DFT results

Crystal, Symmetry, Method, Cell volume V (Z = 1) [Å³]
Ru₃W₂Ta₄, #164, r2SCAN+SOC, 144.1